Computed values

## Mg3Pd4Ga7 (space group C2/m)
r2SCAN results
Fermi-level density of states: 0.29 per eV per atom

## C6H14Cl5MoN2O2 (space group P-1)
r2SCAN+rVV10 results
2p orbital population per C atom (occupied states): 2.8
band center ε_2p − E_VBM of occupied C states: -6.14 eV
2p orbital population per O atom (occupied states): 4.6
band center ε_2p − E_VBM of occupied O states: -4.37 eV
3p orbital population per Cl atom (occupied states): 5.4
band center ε_3p − E_VBM of occupied Cl states: -2.78 eV

## Sb3AlPAs3 (space group R3m)
r2SCAN results
remark: doubtful: it relaxed to a cell whose proportions differ from the given one's by over 8%
formation enthalpy: 0.01 eV/atom

## CaMo2O4 (space group I41/amd)
PBEsol results
lowest q = 0 optical phonon frequency ν_opt (minus sign if imaginary): -331.7 cm^-1

## RbAg4Cu3F12 (space group Im-3)
r2SCAN+U results
V_zz(Rb): 0.00 ×10²¹ V/m²
V_zz(Ag): 2.80 ×10²¹ V/m²
EFG asymmetry (Ag): 0.00
V_zz(Cu): -12.7 ×10²¹ V/m²
EFG asymmetry (Cu): 0.06
magnitude of e²qQ/h at the Cu site: 67.8 MHz

## VInO2 (space group R-3m)
r2SCAN results
remark: doubtful: the cells may be in different spin or electronic states, so their differences needn't come from the stated change
formation enthalpy: -1.99 eV/atom

## PaI3Cl (space group C2/m)
r2SCAN+rVV10 results
convex hull distance ΔE_hull: 62 meV per atom
cohesive energy: 3.86 eV/atom
ρ: 5.06 g cm⁻³
formation energy with SOC: -1.342 eV/atom

## Sc6GeAs3S2 (space group C2/m)
r2SCAN results
ε′(633 nm): 7.5
imaginary relative permittivity (2nk) at 633 nm: 10

## KNpSnBr6 (space group P-31c)
r2SCAN+rVV10 results
size of the spin moment per neptunium atom with spin-orbit interaction included: 3.63 Bohr magnetons
net spin moment with SOC: 3.88 μB per formula unit

## Sr2Pd3 (space group Immm)
r2SCAN results
4d orbital population per Pd atom (occupied states): 9.6
band center ε_4d − E_F of occupied Pd states: -2.59 eV

## K3CoBr5 (space group I4/mcm)
r2SCAN+U+rVV10 results
m*_DOS (electrons): 18 m₀
effective density of states at the conduction band edge at 300 K: 1.9e+21 cm⁻³
spacing of the two lowest conduction bands in the spin channel of the CBM: 0.02 eV
effective mass (holes): 4.2 m₀
valence-band density-of-states effective mass: 3.7 m₀
effective valence band density of states (300 K): 1.8e+20 cm⁻³

## LiAcP4O12 (space group C2/c)
r2SCAN results
formation enthalpy: -2.69 eV/atom

## Sb2Te3 (space group P-3m1), temperature: 600, bands: hse06, carriers: holes, doping: 19
perturbation theory (r2SCAN) results
electronic contribution to the dielectric constant as entered in AMSET: 29.4

## Al2CS (space group I-42d), C on the Al site (C_Al)
r2SCAN with HSE06 band edges results
remark: further charges may be stable
unpaired electron count at charge +1: 0.00
unpaired electron count at charge 0: 1

## Co4Pd6Pt4Be (space group I4/mmm)
r2SCAN results
bulk elastic modulus: 201 GPa

## CaLa2Ir (space group R-3m)
HSE06 results
lowest q = 0 optical phonon frequency ν_opt (minus sign if imaginary): 45.34 cm^-1